Compound & Symmetry & Method & Result \\
\hline
pyrochlore Lu2Ti2O7 & Fd-3m & r2SCAN+D3(BJ)-ATM & volume of the conventional unit cell 994.2 Å³; number of formula units Z 8; volume per atom 11.30 Å³ \\
tetragonal AlGa$_3$In & I4mm & DFT-r2SCAN & volume of the conventional unit cell 202.8 Å³; number of atoms in the cell 10 \\
matlockite-type SrIF & - & DFT-r2SCAN & volume of the conventional unit cell (Z = 2) 166.4 Å³; volume per atom 27.74 Å³ \\
rhombohedral SnCdO$_3$ & R32 & DFT-PBEsol & volume of the conventional unit cell (hexagonal axes) 386.3 Å³; number of formula units Z 6 \\
rhombohedral Sn$_3$Pt$_3$PdTi$_4$Si & R3m & DFT-r2SCAN & volume of the conventional unit cell (hexagonal axes) 683.8 Å³; number of formula units Z 3 \\
cubic InCa$_3$O & Pm-3m & HSE12s & volume of the conventional unit cell (Z = 1) 115.9 Å³ \\
Sc2NiOs3 & R-3m & DFT-r2SCAN & volume of the conventional unit cell (hexagonal axes) 284.0 Å³; number of atoms in the cell 18 \\
orthorhombic HgTl$_2$O$_2$ & Cmce & rev-vdW-DF2 & volume of the conventional unit cell (Z = 4) 450.2 Å³ \\
orthorhombic Bi$_4$Ba$_3$KO$_{12}$ & Pmm2 & r2SCAN+rVV10 & volume of the conventional unit cell 318.4 Å³; number of formula units Z 1 \\
trigonal LaO & P-3m1 & DFT-r2SCAN & volume of the conventional unit cell (40 atoms) 708.0 Å³; volume per atom 17.70 Å³ \\
hexagonal ZnHf$_2$C & P6$_3$/mmc & PET-OMat-S (machine-learned potential) & volume of the conventional unit cell (8 atoms) 132.4 Å³; volume per atom 16.55 Å³ \\
rhombohedral Bi$_2$SbTe & R-3m & DFT-r2SCAN & volume of the conventional unit cell (hexagonal axes, 12 atoms) 394.6 Å³; volume per atom 32.88 Å³ \\